| Crystal | Case | Theory | Upper-to-lower edge frequency ratio of the lowest phonon band gap (HSE06, 1 if no gap) | HSE06 zero-point energy [meV atom⁻¹] | Vibrational entropy at 298 K (HSE06) [J/(mol K)] | Heat capacity at 298 K in the harmonic approximation (HSE06) [J/(mol K)] | Average O phonon frequency (HSE06) [cm^-1] | ⟨F⟩_O (HSE06) [N/m] |
|---|---|---|---|---|---|---|---|---|
| scheelite-type O4ScV | element: O | harmonic phonons in HSE06 (as a correction to r2SCAN's) | 1.3 | 75.6 | 100.8 | 108.0 | 453 | 244 |